DFT results

compound, space group, method, remark, result
Hf3Nb3CN5, P2/m, PBEsol, -, cell volume (12 atoms) 132.9 Å³; volume per atom 11.07 Å³
calcite-type InBO₃, -, PET-MAD-S 1.6 (machine-learned potential), -, unit cell volume (hexagonal axes) 314.7 Å³; number of atoms in the cell 30; volume per atom 10.49 Å³
Eu₂SrCl₆, I4/mmm, r²SCAN, -, unit cell volume (Z = 2) 506.2 Å³
Zn₂CuV, P4/mmm, N12, not the ground state, volume of the conventional unit cell (4 atoms) 52.88 Å³
Hf6AlC7, R-3m, SevenNet-0 (machine-learned potential), -, "unit cell volume (hexagonal axes, 42 atoms) 513.0 Å³; volume per atom 12.21 Å³"
AuKTe, P6₃/mmc, PBE+D3, -, conventional cell volume 182.1 Å³; number of formula units Z 2
In₄ZnSb₄S, R3m, PET-OMat-S (machine-learned potential), -, "volume of the conventional unit cell (hexagonal axes, 30 atoms) 1010 Å³; volume per atom 33.67 Å³"
B1 GaAs, -, PET-OMat-S (machine-learned potential), -, volume of the unit cell 156.3 Å³; number of formula units Z 4; volume per atom 19.54 Å³
Zn₆SeS₂Te₃, P31m, PET-MAD-S 1.6 (machine-learned potential), -, cell volume 294.0 Å³; number of atoms in the cell 12
BiSn₂Au₆Sb₃, Amm2, PET-OMAD-S (machine-learned potential), -, unit cell volume (24 atoms) 553.6 Å³
CdHg₃Ca₄, R3̄m, r²SCAN, -, conventional cell volume (hexagonal axes) 642.2 Å³; number of formula units Z 3; volume per atom 26.76 Å³
AlMn₃V₂, Cmmm, r²SCAN, -, unit-cell volume 164.2 Å³; number of atoms in the cell 12; volume per atom 13.68 Å³